DFT results

Compound  Symmetry  Functional  Result
Cd4BeSe5  I-4  r²SCAN and r²SCAN+rVV10  high-frequency dielectric constant 6.37; lattice contribution to the static dielectric constant 3.38; refractive index 2.52; birefringence magnitude 0.011; reflectivity below the band gap 0.187; electronic polarizability αe 39.2 Å³ per formula unit
scheelite-type sodium technetate(VII)  I4_1/a  DFT-r2SCAN  high-frequency dielectric constant 3.06; lattice contribution to the static dielectric constant 4.39; refractive index 1.75; birefringence magnitude 0.070; reflectivity below the band gap 0.074; electronic polarizability αe 7.96 Å³ per formula unit
BaCaMgSbAs  Cmc2_1  DFT-HSE06  high-frequency dielectric constant 8.33; refractive index 2.89; birefringence magnitude 0.062; reflectivity below the band gap 0.236; electronic polarizability αe 25.8 Å³ per formula unit
barium silicofluoride (BaSiF6)  R-3m  DFT-HSE06  high-frequency dielectric constant 2.12; refractive index 1.46; birefringence magnitude 0.023; reflectivity below the band gap 0.035; electronic polarizability αe 6.78 Å³ per formula unit